DFT results

1. InCoSc2 (space group P4/mmm), (110) facet, d_slab = 6.7 Å: PBEsol+DMFT electronic specific heat coefficient 14.660 mJ/(mol K²)
2. ReVP2 (space group P-3m1): PBEsol+DMFT electronic specific heat coefficient 6.076 mJ/(mol K²)